First-principles data

CsFeO2 [P212121]
functional: r2SCAN+rVV10
crystallographic density Dx: 5.07 g/cm³
cohesive energy per atom: 4.69 eV atom⁻¹

LiAgNb₂O₆ [R3]
functional: PBE
crystallographic density Dx: 5.166 g/cm³
average nearest-neighbor distance ⟨dNN⟩: 1.975 Å
a: 5.351 Å
c: 15.43 Å
average distance from Ag to its 6 nearest neighbors: 2.457 Å
average distance from Li to its 6 nearest neighbors: 2.344 Å

LaAgAl [Pnma]
functional: r2SCAN
crystallographic density Dx: 6.36 g/cm³
signed distance to the hull of all other phases (positive above): 39 meV per atom
cohesive energy per atom: 3.86 eV atom⁻¹
DOS(EF): 0.78 per eV per atom

Li2FeNiH6 [Fm-3m], no spin
functional: r2SCAN
crystallographic density Dx: 3.38 g/cm³
cohesive energy per atom: 2.76 eV atom⁻¹
DOS(EF): 0.414 per eV per atom

BaPdBi₂ [P4/nmm]
functional: r2SCAN
crystallographic density Dx: 8.56 g/cm³
signed distance to the hull of all other phases (positive above): 86 meV per atom
cohesive energy per atom: 3.34 eV atom⁻¹
DOS(EF): 0.65 per eV per atom

Cd2Pb [Fm-3m]
functional: r2SCAN
crystallographic density Dx: 8.25 g/cm³
signed distance to the hull of all other phases (positive above): 120 meV per atom
cohesive energy per atom: 1.53 eV atom⁻¹
DOS(EF): 0.28 per eV per atom

Cs₃LaCl₆ [P2₁/c]
functional: PBE
crystallographic density Dx: 2.96 g/cm³
signed distance to the hull of all other phases (positive above): -3 meV per atom
cohesive energy per atom: 3.74 eV atom⁻¹

příbramite (CuSbSe2) [Pnma]
functional: r2SCAN+D4
crystallographic density Dx: 6.05 g/cm³
signed distance to the hull of all other phases (positive above): -9 meV per atom